Calculated properties

formula & space group & system & functional & result \\
\hline
tetragonal Fe$_{2}$MoV$_{3}$ & P4/mmm, #123 & - & r2SCAN meta-GGA & minimum V–Fe interatomic distance 2.57 Å; minimum V–Mo interatomic distance 2.61 Å \\
orthorhombic Mo$_{2}$Ti & Cmcm, #63 & - & PET-OMAD-S (machine-learned potential) & K$_{0}$ 190 GPa \\
monoclinic PtCuSe$_{4}$ & C2/m, #12 & - & r2SCAN+rVV10 & electric field gradient (EFG) V$_{zz}$ at copper nuclei -1.59 ×10²¹ V/m²; EFG asymmetry (Cu) 0.37; magnitude of C$_{Q}$(Cu) 8.46 MHz; highest zero-field quadrupole resonance frequency of the Cu nuclei 4.32 MHz \\
tetragonal NbV$_{4}$Ge$_{4}$ & I4/m, #87 & - & r2SCAN meta-GGA & ρ$_{calc}$ 7.089 g cm⁻³; average nearest-neighbor distance ⟨d$_{NN}$⟩ 2.478 Å; cell parameter a 7.488 Å; lattice parameter c 4.906 Å; average Ge-site bond length (6 nearest neighbors) 2.599 Å \\
rhombohedral HgAg$_{3}$Se$_{2}$ & R32, #155 & - & HSE06 hybrid DFT & DOS near E$_{F}$ (about ±0.2 eV) 0.134 states/eV per atom \\
Cs2LiCrH6 & P-3m1 & - & r2SCAN meta-GGA & Curie–Weiss temperature -2.8 K \\
monoclinic InAu$_{6}$Ge$_{2}$ & C2/m, #12 & - & r2SCAN meta-GGA & interband contribution to ε$_{2}$ at 0.5 eV 132; interband contribution to ε$_{2}$ at 0.75 eV 87; interband contribution to ε$_{2}$ at 1 eV 60; interband contribution to ε$_{2}$ at 1.25 eV 48; interband contribution to ε$_{2}$ at 1.5 eV 32; interband contribution to ε$_{2}$ at 2 eV 21 \\
SrMg2AgSi & I4mm & - & DFT-LDA & formation energy -0.35 eV atom⁻¹ \\
tetragonal PtRh$_{6}$Ni & P4/mmm, #123 & - & r2SCAN meta-GGA & ⟨q$_{Bader}$⟩(Ni) 0.28 e; ⟨q$_{Bader}$⟩(Rh) 0.00 e; ⟨q$_{Bader}$⟩(Pt) -0.31 e \\
tetragonal CoK$_{5}$PoO$_{2}$ & P4/mmm, #123 & point defect $\mathrm{Te_{Po}}$, 1-in-4 replacement & HSE06 hybrid DFT & computed largest energy gap near the Fermi level 1.965 eV; computed gap between the highest occupied and lowest unoccupied levels 1.965 eV; total magnetic moment per cell 8 μB; maximum local spin moment 1.919 μB \\
Y2NiCu3 & Pmm2 & - & r2SCAN meta-GGA & interband contribution to ε$_{2}$ at 0.5 eV 68; interband contribution to ε$_{2}$ at 0.75 eV 58; interband contribution to ε$_{2}$ at 1 eV 42; interband contribution to ε$_{2}$ at 1.25 eV 26; interband contribution to ε$_{2}$ at 1.5 eV 19; interband contribution to ε$_{2}$ at 2 eV 13 \\
tetragonal GaMnCr & I4mm, #107 & - & r2SCAN meta-GGA & electron occupation of the 3d subshell per chromium atom 5.1; chromium 3d band centre (filled states only, Fermi level at zero) -2.40 eV; electron occupation of the 3d subshell per manganese atom 5.6; manganese 3d band centre (filled states only, Fermi level at zero) -3.25 eV; electron occupation of the 4s subshell per gallium atom 1.2; gallium 4s band centre (filled states only, Fermi level at zero) -7.38 eV \\